Simulation summary

crystal; symmetry; case; theory; remark; result; measured
monoclinic ZnTiNb2O8; P2, #3; -; DFT (r2SCAN); -; "ε_inf 5.79; lattice contribution to the static dielectric constant 95.3; optical refractive index 2.41; optical birefringence 0.242; below-gap reflectance 0.170; high-frequency polarizability α∞ 19.4 Å³ per formula unit"; -
orthorhombic Fe2B3; Cmcm, #63; u: 7.4, double counting: fixed, bands: pbesol, kelvin: 600; PBEsol+DMFT at 600 K with U = 7.4 eV and a fixed double counting, paramagnetic; -; "gap in the paramagnetic DMFT spectral function 0.0 eV; effective mass enhancement from dynamical mean-field theory 2.06; DMFT-calculated electronic heat capacity coefficient per f.u. 29.4 mJ/(mol K²); largest PM-state long-lived site magnetic moment along one axis calculated with DMFT 0.81 μB; largest unscreened (instantaneous) local moment along one axis within DMFT 1.87 μB"; -
trigonal HgInNpI6; P312, #149; -; r2SCAN+U; -; "E_hull 62 meV/atom; crystallographic density Dx 4.62 g/cm3"; -
RbSbBrF3; P-1; -; DFT (r2SCAN); -; "effective mass of electrons at an angle of 10° to the crystallographic a axis 0.63 m_0; me* at 15° from the (010) plane normal 1.0 m_0; conduction-band effective mass at 13° from the normal to the (001) plane 2.0 m_0"; -
Ba2GeTe2S2; P21/m; -; hybrid DFT (HSE06); -; calculated Eg 1.61 eV; -
Al0.54Hf0.32Mg0.14O1.59 glass; -; -; r2SCAN+rVV10; a learned potential made the glass; "dens. 5.595 g/cm3; elastic modulus (E) 142.338 GPa; average cation CN 5.164; mean bond length 1.952 Å; formation energy relative to the pure elements -3.366 eV/atom"; -
orthorhombic YSi3N5; P2_12_12_1, #19; hole transport; HSE06+SOC; -; "thermoelectric power at 600 K and a carrier density of 1e+18 cm⁻³ 774 μV/K; thermoelectric power at 600 K and a carrier density of 1e+19 cm⁻³ 576 μV/K; thermoelectric power at 600 K and a carrier density of 1e+20 cm⁻³ 377 μV/K; thermoelectric power at 600 K and a carrier density of 1e+21 cm⁻³ 179 μV/K"; -
tetragonal HgCdGeSe4; I-4, #82; -; r2SCAN+rVV10; -; "Ge 4p PDOS per atom integrated over occupied states 2.3; Se 4p PDOS per atom integrated over occupied states 4.7; selenium 4p band centre (filled states only, valence band top at zero) -2.22 eV"; -
triclinic Cu2V6O15; P-1, #2; -; r2SCAN+DMFT at 600 K, paramagnetic; -; gap in the paramagnetic DMFT spectral function 0.0 eV; -
Ga2TeS; R3m; -; DFT (r2SCAN); -; "density of states within about 0.2 eV of the Fermi energy 0.221 states/eV per atom; avg. Fermi velocity vF 7.216 10⁵ m/s"; -
HfNbAu; P4/nmm; -; DFT (r2SCAN); -; enthalpy of formation -0.38 eV/atom; -
β-cristobalite-type GeO2; I-42d; -; G0W0+BSE; -; "lowest direct exciton binding energy 1.158 eV; optical gap (lowest bright exciton) 5.944 eV; refractive index at 589 nm including excitonic effects 1.669"; GeO2 (amorphous): refractive index 1.606 (fused)
orthorhombic ordered Cs0.6Na0.4Br; Immm, #71; -; r2SCAN+rVV10; -; "electron mass parallel to the a-axis 0.37 m_0; electron effective mass along [001] 0.38 m_0; me* along b 0.39 m_0"; -
beta-diniobium nitride; -; -; DFT (r2SCAN); -; "ρ(300 K) for 8 nm × 8 nm wire (r2SCAN, SOC-corrected where applicable) 38.2 μΩ cm; τ_Drude (300 K, r2SCAN, SOC-corrected where applicable) 9.9 fs; phonon-limited electrical resistivity at 77 K from the Ziman formula 4.22 μΩ cm; r2SCAN plasma energy including any spin-orbit correction 3.89 eV; phonon-limited TCR at room temperature (r2SCAN, including any SOC correction) 0.385 % per K; resistivity anisotropy ρ_max/ρ_min (r2SCAN, with any spin-orbit correction) 1.34"; -
monoclinic MnCr3(PO4)4; Pm, #6; -; hybrid DFT (HSE06); -; "maximum absolute local magnetic moment on Mn (atomic-sphere integration) 3.27 μB; maximum absolute local magnetic moment on Cr (atomic-sphere integration) 2.42 μB"; -
orthorhombic calcium orthogermanate; Fddd, #70; hole transport; r2SCAN+SOC; -; "thermoelectric power at 600 K and a carrier density of 1e+18 cm⁻³ 763 μV/K; thermoelectric power at 600 K and a carrier density of 1e+19 cm⁻³ 564 μV/K; thermoelectric power at 600 K and a carrier density of 1e+20 cm⁻³ 368 μV/K; thermoelectric power at 600 K and a carrier density of 1e+21 cm⁻³ 179 μV/K"; -
TaCoGe; F-43m; -; DFT (r2SCAN); -; "shear modulus 115 GPa; elastic modulus (E) 291 GPa; Poisson's ratio ν 0.26; crystallographic density Dx 11.4 g/cm3; bulk modulus under hydrostatic loading 206 GPa; A^U 0.01"; -
tetragonal AuInGeS4; I-4, #82; -; hybrid DFT (HSE06); -; enthalpy of formation -0.38 eV/atom; -
Cu3VTeS3; R3m; at 300 K; DFT (r2SCAN); -; "lattice thermal conductivity (kL) 7.9 W/m-K; phonon thermal conductivity of the isotopically pure crystal 8.1 W/m-K; phonon thermal conductivity κph in grains of size 100 nm 3.6 W/m-K; phononic thermal diffusivity 4.4 mm²/s; CV/V 1.79 MJ/(m³ K); heat-capacity-weighted anharmonic linewidth-to-frequency ratio in percent 1.6"; -
trigonal HfMo3Fe8; P3m1, #156; -; DFT (r2SCAN); -; enthalpy of formation 0.06 eV/atom; -
Bi2WO4(TeO3)2; C2/c; at 300 K; r2SCAN+rVV10; -; "κL ∥ a (within one 100 nm grain) 1.4 W/m-K; phonon thermal conductivity in the b direction inside one 100 nm grain 1.8 W/m-K; lattice thermal conductivity along the c axis within a single 100 nm grain 1.8 W/m-K"; -
In0.2Ge0.24Te0.56 glass; -; -; r2SCAN+rVV10; "a learned potential made the glass; this method failed its lab check; its conductivities tend to be low"; "κAF at 100 K 0.144 W/m-K; κAF at 150 K 0.150 W/m-K; κAF at 200 K 0.153 W/m-K; κAF at 250 K 0.154 W/m-K; κAF at 400 K 0.155 W/m-K; κAF at 500 K 0.156 W/m-K"; -
rhombohedral GeNb3(PO4)6; R3, #146; -; DFT (r2SCAN); -; bulk modulus B 64 GPa; -
ferroelectric lithium niobate; R3c, #161; -; DFT (r2SCAN); -; bulk modulus B 117 GPa; bulk modulus 114.9 GPa (trigonal, single crystal, 293 K, Hill average of single-crystal constants, adiabatic, resonance)